## Ir1 O7 Ta2 (C2/c)
r2SCAN+rVV10 results
volume of the unit cell: 456.8 Å³
number of atoms in the cell: 40

## C4 Cs3 O4 Rb1 (Amm2)
MS-B86bl results
volume of the unit cell: 547.7 Å³
number of atoms in the cell: 24
volume per atom: 22.82 Å³